First-principles data

r2SCAN+rVV10 gives NpSeBr9 in P21/m a unit-cell volume of 732.4 Å³, a number of formula units Z of 2 and a volume per atom of 33.29 Å³.

r2SCAN predicts that double perovskite MgPb2TeO6 in R-3 has a unit-cell volume (hexagonal axes) of 383.4 Å³, a number of formula units Z of 3 and a volume per atom of 12.78 Å³.

PBEsol gives SnZnEr in P63/mmc a unit-cell volume (Z = 2) of 130.9 Å³ and a volume per atom of 21.82 Å³.

mBEEF gives In4NSb3 in P3m1 a unit-cell volume (8 atoms) of 240.1 Å³.

r2SCAN gives Ba4AgAu3Sb4 in C2 a unit-cell volume of 756.2 Å³, a number of formula units Z of 2 and a volume per atom of 31.51 Å³.

MACE-MPA-0 (machine-learned potential) predicts that SnTi2PbO6 in P4/mmm has a unit-cell volume of 124.2 Å³ and a number of formula units Z of 1.

SevenNet-l3i5 (machine-learned potential) gives Sc6Ca4O13 in I-43m a unit-cell volume of 848.6 Å³, a number of formula units Z of 2 and a volume per atom of 18.45 Å³.

PET-OMAD-S (machine-learned potential) predicts that CaIrAl4Si2 in P4/mmm has a unit-cell volume (8 atoms) of 142.6 Å³.

PBE gives MgS in Pm-3n a unit-cell volume (Z = 6) of 340.7 Å³.

r2SCAN-L gives GaMg7 in Fm-3m a unit-cell volume of 670.0 Å³ and a number of atoms in the cell of 32.

PW91 predicts that Nb2C in P-3m1 has a unit-cell volume of 42.56 Å³, a number of atoms in the cell of 3 and a volume per atom of 14.19 Å³.

optB88-vdW predicts that TiHfSi in I4/mmm has a unit-cell volume of 206.4 Å³ and a number of atoms in the cell of 12.

r2SCAN predicts that Al2CuTi6 in P-62m has a unit-cell volume (9 atoms) of 147.0 Å³.

r2SCAN+rVV10 predicts that PtPdNb in I4mm has a unit-cell volume (6 atoms) of 95.48 Å³.

PET-OMat-S (machine-learned potential) predicts that Ni2La2AsP in P-6m2 has a unit-cell volume of 119.4 Å³ and a number of atoms in the cell of 6.

PBEsol predicts that Nb6AsP5 in Imm2 has a unit-cell volume (24 atoms) of 379.2 Å³.

r2SCAN+rVV10 gives SnCdLi2Br6 in R3 a unit-cell volume (hexagonal axes) of 808.2 Å³ and a number of atoms in the cell of 30.

r2SCAN gives Sc3GaN in Pm-3m a unit-cell volume of 83.40 Å³ and a number of formula units Z of 1.

PBE+U gives Cr3MoBa4O12 in I4/mmm a unit-cell volume of 523.2 Å³ and a number of formula units Z of 2.

MACE-MPA-0 (machine-learned potential) gives Al3GaO6 in Cm a unit-cell volume of 198.2 Å³ and a number of formula units Z of 2.

r2SCAN gives Pt2CoGa in I4/mmm a unit-cell volume (8 atoms) of 111.6 Å³.

r2SCAN gives Ru2WGd in Fm-3m a unit-cell volume (Z = 4) of 270.9 Å³ and a volume per atom of 16.93 Å³.

r2SCAN gives ilmenite NaSbO3 in R-3 a unit-cell volume (hexagonal axes) of 387.2 Å³ and a number of formula units Z of 6.

MACE-MPA-0 (machine-learned potential) predicts that Zn3SeTe2 in I-4m2 has a unit-cell volume of 333.3 Å³ and a number of formula units Z of 2.

r2SCAN predicts that LaS in I4/mmm has a unit-cell volume (4 atoms) of 102.1 Å³.

PBEsol gives AlGa2B3N2P4 in Cm a unit-cell volume of 313.4 Å³ and a number of atoms in the cell of 24.

WC predicts that WC-type MoN in P-6m2 has a unit-cell volume of 19.93 Å³ and a number of atoms in the cell of 2.

HSE06 gives WCaO4 in I41/a a unit-cell volume (Z = 4) of 315.8 Å³.

PBEsol+SOC gives Au2Pt in P-3m1 a unit-cell volume (3 atoms) of 48.56 Å³ and a volume per atom of 16.19 Å³.

PBEsol gives Si5C2Ge3 in R3m a unit-cell volume (hexagonal axes) of 490.5 Å³ and a number of formula units Z of 3.

r2SCAN+U gives NiPbF6 in R-3 a unit-cell volume (hexagonal axes, 24 atoms) of 322.1 Å³.

PET-OMat-S (machine-learned potential) predicts that CuPbK2Br6 in Fm-3m has a unit-cell volume (Z = 4) of 1341 Å³ and a volume per atom of 33.52 Å³.